Simulation summary

Within r²SCAN+rVV10, the AgC₂N₃ (001) surface (Pnma, no. 62) (top layer N, then CN and AgC) is found to have an E_surf of 0.23 J m-2. Within r²SCAN+rVV10, the BeZn₂O₃ (010) surface (Cmc2₁, no. 36) is found to have an E_surf of 1.42 J m-2. Within PBEsol, the (11-20) surface of AgRu (R-3m) (8.1 Å film) is found to have an E_surf of 1.81 J m-2. the InAsTe₃ (101̄7) surface (R3m, no. 160) was studied in r²SCAN+rVV10, where its E_surf equals 0.31 J m-2. the La₃NPBi (010) surface (P2₁/m, no. 11) (6.5 Å film) was studied in HSE06 (remark: doubtful: it includes the strain energy of another functional's geometry), where its E_surf equals 0.97 J m-2. The (010) surface of La3In2 (Immm) (3.7 Å film) was studied in PBEsol, where its E_surf equals 1.16 J m-2. Within r2SCAN, the (100) surface of UPtZn (Pnma) is found to have an E_surf of 1.46 J m-2. the IrLa₃ (010) surface (Pnma, no. 62) was studied in r2SCAN, where its E_surf equals 0.75 J m-2. Within r2SCAN, the Ca₅Ge₃O₁₁ (010) surface (P1̄, no. 2) is found to have an E_surf of 0.83 J m-2. Within r2SCAN, the ZnNiHf₂N (101) surface (P4/nmm, no. 129) (13.0 Å film) is found to have an E_surf of 1.90 J m-2. The (311) surface of Li2CuZn (Fm-3m) was studied in r2SCAN, where its E_surf equals 0.81 J m-2. Within r2SCAN, the NiLa₃ (100) surface (Pnma, no. 62) (top layer 2 La, then Ni) is found to have an E_surf of 0.90 J m-2. the Cu₈Ba₃TlTe₂Se₆ (001) surface (P4/mmm, no. 123) was studied in r2SCAN, where its E_surf equals 0.40 J m-2. Within r2SCAN, the Cu₄LaCa (101̄3) surface (P6/mmm, no. 191) is found to have an E_surf of 0.96 J m-2. The (114) surface of HfVGe (I4/mmm) was studied in r2SCAN, where its E_surf equals 2.20 J m-2. the In₇Cu₃TlTe₁₂I (21̄1̄3) surface (R3, no. 146) was studied in r²SCAN+rVV10 (remark: may be polar), where its E_surf equals 0.46 J m-2.